formula & symmetry & system & functional & maximum directional κ$_{lat}$ at T = 300 K from the phonon BTE with PBEsol force constants [W/mK] & average lattice thermal conductivity of the isotopically pure crystal at 300 K (BTE, PBEsol) [W/mK] & proportion of heat-carrying phonon scattering caused by 4-phonon interactions at 300 K (Peierls-Boltzmann equation, DFT-PBEsol) [%] & thermal-conductivity-weighted median phonon mean free path Λ$_{50}$ at 300 K (Boltzmann transport, PBEsol) [nm] & κ$_{lat}$ (a axis, 300 K, PBEsol BTE) [W/mK] & b-axis lattice thermal conductivity κ$_{lat}$ at 300 K (PBEsol, phonon BTE) [W/mK] \\
\hline
Tl2Ni2O7 & Fd-3m & temperature: 300 & PBEsol & 5.48 & 5.52 & 13.1 & 34.2 & 5.48 & 5.48 \\